First-principles data

LaNi2Si2 [I4/mmm]
functional: r²SCAN
colour CIELAB (L*): 70
colour CIELAB (a*): 1
colour CIELAB (b*): 0.00
colour CIELAB (C*): 2

Au2SnSb [Pmmm]
functional: r²SCAN
colour CIELAB (L*): 92
colour CIELAB (a*): -2
colour CIELAB (b*): -2
colour CIELAB (C*): 2